1. Nb35WN18 in Cm: r2SCAN unit cell volume (108 atoms) 1450 Å³, volume per atom 13.43 Å³
2. CuFeCl4 in P-42c: r2SCAN+rVV10 unit cell volume 279.8 Å³, number of atoms in the cell 12, volume per atom 23.32 Å³
3. Hf2MoSe3Te3 in P3m1: rev-vdW-DF2 cell volume V 229.1 Å³, number of formula units Z 1
4. CuGa in Pm-3m: PET-OMAD-S (machine-learned potential) unit-cell volume (2 atoms) 26.81 Å³
5. CaFe4Sb12 skutterudite: vdW-DF2 conventional cell volume (34 atoms) 878.9 Å³
6. NiAu2Zn in Pmmm: r2SCAN+rVV10 volume of the unit cell 57.86 Å³, number of atoms in the cell 4
7. Nb6MoFe in I4/mmm: r2SCAN unit cell volume (16 atoms) 269.8 Å³
8. K3B6O10Br in R3m: LDA unit-cell volume (hexagonal axes, 60 atoms) 748.8 Å³, volume per atom 12.48 Å³
9. SnGe in F-43m: PET-OMat-S (machine-learned potential) volume of the conventional unit cell 239.9 Å³, number of formula units Z 4
10. B2 RuTi: r2SCAN unit cell volume (Z = 1) 28.83 Å³
11. Sb3B5N8 in P3m1: PBE+D3(BJ) volume of the conventional unit cell (Z = 1) 188.9 Å³
12. Mg3Cu2Sn3 in Imm2: r2SCAN unit cell volume (Z = 2) 345.1 Å³
13. Sc2HfRh5B2 in P4/mbm: r2SCAN unit-cell volume 279.0 Å³, number of atoms in the cell 20
14. Mg3H4Se5 in P-3m1: PET-OMat-S+D3(BJ) (machine-learned potential) volume of the unit cell (12 atoms) 215.2 Å³
15. GaN in R-3m: PBEsol cell volume V (hexagonal axes) 142.9 Å³, number of atoms in the cell 12
16. PtTiO4 in I4_1md: r2SCAN unit-cell volume 256.8 Å³, number of formula units Z 4
17. Rh3GeBi2 in Cmc2_1: PET-OMAD-S (machine-learned potential) volume of the conventional unit cell (Z = 4) 445.6 Å³
18. YPt5Te in P4/mmm: WC cell volume V (7 atoms) 128.6 Å³
19. SrZnB2O5 in C2: HSE06 cell volume V (Z = 2) 217.1 Å³, volume per atom 12.06 Å³
20. Ti5Fe4Ir in P4/mmm: r2SCAN+rVV10 (remark: doubtful) cell volume V (10 atoms) 134.5 Å³
21. Ti5In in P4/mmm: PET-MAD-S 1.6 (machine-learned potential) unit-cell volume 107.2 Å³, number of formula units Z 1
22. W3Cr2MoN6 in R3: r2SCAN volume of the conventional unit cell (hexagonal axes) 340.2 Å³, number of formula units Z 3
23. Y3SbTe2Cl2 in Cmmm: r2SCAN unit-cell volume 522.4 Å³, number of formula units Z 2
24. ScGaAlN3 in I4mm: vdW-DF-C09 unit cell volume 119.0 Å³, number of formula units Z 2, volume per atom 9.913 Å³